Calculated properties

[r2SCAN] ScRu4B4 (I41/acd, tetragonal): ε′(633 nm) = 7.3, imaginary relative permittivity (2nk) at 633 nm = 29
[r2SCAN] SmOs2B2 (Fddd, orthorhombic): ε′(633 nm) = 6.3, imaginary relative permittivity (2nk) at 633 nm = 25
[r2SCAN] RhAl7 (Fm-3m, cubic): ε′(633 nm) = -16, imaginary relative permittivity (2nk) at 633 nm = 28
[r2SCAN] BaPd4B (P6/mmm): ε′(633 nm) = 3.0, imaginary relative permittivity (2nk) at 633 nm = 14
[r2SCAN] MgZn2-type KAu2: ε′(633 nm) = -0.15, imaginary relative permittivity (2nk) at 633 nm = 6.7
[r2SCAN] Mn3Fe (P4/mmm): ε′(633 nm) = -3.1, imaginary relative permittivity (2nk) at 633 nm = 36
[r2SCAN] LaPd7Zn5 (Imm2, orthorhombic): ε′(633 nm) = -3.4, imaginary relative permittivity (2nk) at 633 nm = 18
[r2SCAN] La5Ag4In (P4/mmm, tetragonal): ε′(633 nm) = -4.0, imaginary relative permittivity (2nk) at 633 nm = 14